HSE06 + SOC gives electrons in Ba2SeO5 (I4mm) a Seebeck coefficient (1e+18 cm⁻³ doping, 300 K) of -435 μV K⁻¹, a Seebeck coefficient (1e+19 cm⁻³ doping, 300 K) of -242 μV K⁻¹, a Seebeck coefficient (1e+20 cm⁻³ doping, 300 K) of -86 μV K⁻¹ and a Seebeck coefficient (1e+21 cm⁻³ doping, 300 K) of -22 μV K⁻¹.
r2SCAN + SOC gives holes in Sn2P2S6 (R-3) a Seebeck coefficient (1e+18 cm⁻³ doping, 300 K) of 624 μV K⁻¹, a Seebeck coefficient (1e+19 cm⁻³ doping, 300 K) of 427 μV K⁻¹, a Seebeck coefficient (1e+20 cm⁻³ doping, 300 K) of 233 μV K⁻¹ and a Seebeck coefficient (1e+21 cm⁻³ doping, 300 K) of 72 μV K⁻¹.
HSE06 + SOC predicts that positive charge carriers (holes) in BaAgGaF6 (P312, No. 149) (remark: The holes are so heavy that they may hop rather than move in bands, which the calculation assumes) has a Seebeck coefficient (1e+18 cm⁻³ doping, 300 K) of 829 μV K⁻¹, a Seebeck coefficient (1e+19 cm⁻³ doping, 300 K) of 630 μV K⁻¹, a Seebeck coefficient (1e+20 cm⁻³ doping, 300 K) of 432 μV K⁻¹ and a Seebeck coefficient (1e+21 cm⁻³ doping, 300 K) of 233 μV K⁻¹.
HSE06 + SOC gives electrons in the conduction band of ordered Mg0.5Cd0.5SiAs2 (I-4, No. 82) a Seebeck coefficient (1e+18 cm⁻³ doping, 300 K) of -373 μV K⁻¹, a Seebeck coefficient (1e+19 cm⁻³ doping, 300 K) of -187 μV K⁻¹, a Seebeck coefficient (1e+20 cm⁻³ doping, 300 K) of -75 μV K⁻¹ and a Seebeck coefficient (1e+21 cm⁻³ doping, 300 K) of -38 μV K⁻¹.
r2SCAN + SOC predicts that electrons in the conduction band of BaAl2Te4 (P4/nbm, No. 125) has a Seebeck coefficient (1e+18 cm⁻³ doping, 300 K) of -348 μV K⁻¹, a Seebeck coefficient (1e+19 cm⁻³ doping, 300 K) of -164 μV K⁻¹ and a Seebeck coefficient (1e+20 cm⁻³ doping, 300 K) of -54 μV K⁻¹.
r2SCAN + SOC gives electrons in the conduction band of stillwellite-type BaBAsO5 a Seebeck coefficient (1e+18 cm⁻³ doping, 300 K) of -414 μV K⁻¹, a Seebeck coefficient (1e+19 cm⁻³ doping, 300 K) of -222 μV K⁻¹ and a Seebeck coefficient (1e+20 cm⁻³ doping, 300 K) of -74 μV K⁻¹.
r2SCAN + SOC predicts that electrons in Sc2O2S (P63/mmc) has a Seebeck coefficient (1e+18 cm⁻³ doping, 300 K) of -530 μV K⁻¹, a Seebeck coefficient (1e+19 cm⁻³ doping, 300 K) of -333 μV K⁻¹, a Seebeck coefficient (1e+20 cm⁻³ doping, 300 K) of -152 μV K⁻¹ and a Seebeck coefficient (1e+21 cm⁻³ doping, 300 K) of -40 μV K⁻¹.
r2SCAN + SOC predicts that electrons in the conduction band of BaAg2MgV2O8 (P-3, No. 147) (remark: The electrons are so heavy that they may hop rather than move in bands, which the calculation assumes) has a Seebeck coefficient (1e+18 cm⁻³ doping, 300 K) of -786 μV K⁻¹, a Seebeck coefficient (1e+19 cm⁻³ doping, 300 K) of -588 μV K⁻¹, a Seebeck coefficient (1e+20 cm⁻³ doping, 300 K) of -390 μV K⁻¹ and a Seebeck coefficient (1e+21 cm⁻³ doping, 300 K) of -199 μV K⁻¹.